Calculated properties

monoclinic Hf<sub>2</sub>V<sub>4</sub>Cu<sub>3</sub>C<sub>3</sub> (#15)
functional: DFT-r2SCAN
mean Bader basin volume V<sub>Bader</sub> of Hf: 13.5 Å^3
mean Bader basin volume V<sub>Bader</sub> of V: 9.4 Å^3
mean Bader basin volume V<sub>Bader</sub> of Cu: 16.2 Å^3
mean Bader basin volume V<sub>Bader</sub> of C: 11.1 Å^3

a-In–Al–Sn–Zn–O (16.8 at.% In, 10.9 at.% Al, 8.2 at.% Sn, 3.1 at.% Zn and 61 at.% O)
functional: r²SCAN+rVV10
remark: a learned potential made the glass
material density: 5.875 g/cm³
elastic modulus (E): 123.464 GPa
⟨CN_cation⟩: 5.263
average bond length: 2.038 angstrom
energy of formation ΔE<sub>f</sub>: -2.150 eV atom⁻¹

tetragonal La<sub>2</sub>Ni<sub>3</sub>AuGa<sub>4</sub> (#115)
functional: DFT-r2SCAN
Fermi-level density of states g(E<sub>F</sub>) in the presence of SOC: 0.72 per eV per atom

ordered Hf<sub>0.5</sub>Zr<sub>0.5</sub>O<sub>2</sub> (#7), F substitutional on O (FO), atomically ordered alloy
functional: DFT-HSE06
remark: shallow levels aren't counted
most positive stable charge state: 1 e
lowest stable charge state: -1 e

monoclinic Ca<sub>2</sub>Hf<sub>3</sub>S<sub>8</sub> (#12), T = 300 K
functional: DFT-r2SCAN
cubic anharmonicity of the forces at classical thermal amplitudes as a percentage of the harmonic term: 18
percent of heat-carrying phonon scattering due to four-phonon processes: 6
coherence contribution to lattice thermal conductivity in percent: 5

rhombohedral MoPt<sub>3</sub> (#166)
functional: HSEsol
calculated energy gap: 0.00 eV

cubic perovskite SrFeO3 (Pm-3m), +1.5% biaxial strain in the (110) plane
functional: SevenNet-0 (machine-learned potential)
volume per atom: 12.2 A^3/atom

monoclinic Rb<sub>2</sub>BaNpS<sub>4</sub> (#10)
functional: r²SCAN+rVV10
m<sub>e</sub>*: 9.30 mₑ

tetragonal Mn<sub>5</sub>Co<sub>2</sub>Al (#123), (113) facet
functional: DFT-r2SCAN
specific surface energy: 2.10 J/m²

tetragonal MgAg<sub>2</sub>Cu (#139), +2.4% biaxial strain in (110), no Poisson relaxation
functional: PET-OMAD-S (machine-learned potential)
E(ε) − E(0): 10.82 meV atom⁻¹
average in-plane stress (tensile positive): 4.420 GPa

Ca2AgSi (R3m)
functional: r²SCAN+rVV10
B<sub>0</sub>: 30 GPa

orthorhombic BaPu<sub>2</sub>Se<sub>4</sub> (#63)
functional: r²SCAN+rVV10
electron effective mass along a: 0.72 mₑ
b-axis electron effective mass: 0.93 mₑ
m<sub>e</sub>* along c: 13 mₑ

monoclinic Li<sub>2</sub>CePaSe<sub>4</sub> (#10)
functional: DFT-r2SCAN
calculated energy gap: 0.00 eV

hexagonal Ru<sub>3</sub>Ir (#187)
functional: vdW-DF-cx
remark: doubtful: it includes the strain energy of another functional's geometry
enthalpy of formation: -0.03 eV atom⁻¹

Tb2Co2I (P63/mmc)
functional: PBEsol+DMFT
largest persistent d-electron local moment in the paramagnet: 0.276 μ_B
largest instantaneous d-electron local moment: 1.456 μ_B

triclinic MnFe<sub>2</sub>IrO<sub>6</sub> (#1)
functional: DFT-HSE06
magnetic moment: 0.40 Bohr magnetons per atom